Calculated properties

PtSiS in Pca21 | r²SCAN-L | mean atomic volume 16.6 Å^3/atom
Hf3Te2 in I4/mmm, #139, +1.2% biaxial strain in the (001) plane | r²SCAN+D3(BJ) | mean atomic volume 25.0 Å^3/atom